Simulation summary

Pb substituting for Ge in LaRh6Ge3As (space group P-6m2) (1 in 9) was studied in rVV10 (remark: doubtful: it includes the strain energy of another functional's geometry), where its substitutional energy equals 1.63 eV.
tetragonal SrSnP (space group #129) was studied in r2SCAN, where its plasma frequency along the a axis equals 4.9 eV and its plasma frequency ω_p along c equals 1.8 eV.
orthorhombic Sc₂Ru₃Ga (space group #65) was studied in PBEsol, where its ΔH_f equals -0.47 eV atom⁻¹.
Within r2SCAN, tetragonal CaSc₃Zn₄ (space group #123) is found to have a mean Bader charge on calcium atoms of 1.28 e, a mean Bader charge on scandium atoms of 1.43 e and a mean Bader charge on zinc atoms of -1.39 e.
tetragonal GeO (space group #87) was studied in r²SCAN+rVV10 (remark: elastically unstable), where its volumetric mass density equals 4.33 g cm⁻³.
Within r2SCAN, monoclinic Sr₂AgZn₆Al (space group #12) is found to have a Sr-4d N(E_F) per eV per Sr atom of 0.84, an Ag-4d N(E_F) per eV per Ag atom of 0.051, a Zn-3d N(E_F) per eV per Zn atom of 0.008 and an Al-3p N(E_F) per eV per Al atom of 0.49.
Within r2SCAN, tetragonal ordered CdSe₀.₅Te₀.₅ (space group #122) (remark: without LO-TO splitting) is found to have a maximum zone-center phonon frequency (no LO-TO splitting) of 178 cm^-1.
orthorhombic Mg₂RuGa₃ (space group #63) was studied in r2SCAN, where its lightness in the CIE L*a*b* color space equals 75, its CIELAB red-green coordinate a* equals 1, its CIE 1976 b* coordinate equals -1 and its chroma (C*_ab) equals 1.